Calculated properties

KCaF3 fluoroperovskite (Pm-3m, No. 221) was studied in GGA-PBEsol, where its polycrystalline Poisson's ratio ν (Hill average) equals 0.283, its polycrystalline longitudinal sound velocity equals 5.792 km s⁻¹, its S-wave velocity of the polycrystalline material equals 3.184 km s⁻¹ and its Debye temperature from elastic wave velocities equals 410.3 K.